DFT (r2SCAN) gives RbK2AlO3 (space group C2/m) a unit-cell volume of 500.9 Å³ and a number of atoms in the cell of 28. DFT (r2SCAN) predicts that orthorhombic Bi2PbTeO8 (space group Cmmm) has a unit-cell volume (Z = 2) of 355.4 Å³. PET-OMat-S (machine-learned potential) predicts that tetragonal CoIrNb6 (space group I4/mmm) has a unit-cell volume (16 atoms) of 272.1 Å³. DFT (PBEsol) predicts that monoclinic BiCo2CuO4 (space group C2/m) has a unit-cell volume (16 atoms) of 179.4 Å³.